1. PbSnTi6 (space group Pm-3, No. 200), superlattice with 1/1 periodicity: PBEsol+DMFT electronic specific-heat coefficient γ 43.768 mJ/(mol K²)
2. (001) ZnNi5Pt6 surface (space group Immm, No. 71), t_film = 5.7 Å: PBEsol+DMFT electronic specific-heat coefficient γ 104.81 mJ/(mol K²)
3. TiCo2Ga (space group Fm-3m), +1.5% biaxial strain in the (001) plane: PBEsol+DMFT electronic specific-heat coefficient γ 20.036 mJ/(mol K²)
4. YScIrNi (space group F-43m): PBEsol+DMFT electronic specific-heat coefficient γ 5.828 mJ/(mol K²)
5. Zr4FeCu3 (space group Pmmm): PBEsol+DMFT electronic specific-heat coefficient γ 21.912 mJ/(mol K²)
6. cubic perovskite BaNbO3 (space group Pm-3m), at 10 GPa: PBEsol+DMFT electronic specific-heat coefficient γ 3.965 mJ/(mol K²)
7. WVSe3Te (space group C2/m, No. 12): PBEsol+DMFT electronic specific-heat coefficient γ 13.566 mJ/(mol K²)
8. CoSnH6 (space group R-3): PBEsol+DMFT electronic specific-heat coefficient γ 2.944 mJ/(mol K²)
9. Pt2RhSc (space group P4/mmm, No. 123): PBEsol+DMFT electronic specific-heat coefficient γ 8.084 mJ/(mol K²)
10. In2Ni3Se2 shandite: PBEsol+DMFT electronic specific-heat coefficient γ 10.556 mJ/(mol K²)
11. Co2Pt2NiAl (space group C2/m), +3% uniaxial strain along [001], other dimensions held: PBEsol+DMFT electronic specific-heat coefficient γ 82.74 mJ/(mol K²)
12. L10 CoPt (space group P4/mmm), -2.25% biaxial strain in the (001) plane, other dimensions held: PBEsol+DMFT electronic specific-heat coefficient γ 27.68 mJ/(mol K²)
13. Cr4CP3 (space group C2, No. 5), under an applied pressure of 12 GPa: PBEsol+DMFT electronic specific-heat coefficient γ 14.832 mJ/(mol K²)
14. Ag3Rh3Ru2 (space group Pmm2, No. 25): PBEsol+DMFT electronic specific-heat coefficient γ 45.312 mJ/(mol K²)
15. RuCrTiTa (space group P4mm, No. 99): PBEsol+DMFT electronic specific-heat coefficient γ 9.032 mJ/(mol K²)
16. hcp Ni (space group P63/mmc), +4.5% shear strain between [1-100] and [11-20]: PBEsol+DMFT electronic specific-heat coefficient γ 28.03 mJ/(mol K²); vs expt.: unstrained Ni (Fm-3m): Sommerfeld coefficient = 7.297 mJ/(mol K²) (from fit over 0-20 K, low-temperature calorimetry)